DFT results

1. HfNb$_2$CN$_2$ (space group I4/mmm): PBEsol unit-cell volume 132.0 Å³, number of formula units Z 2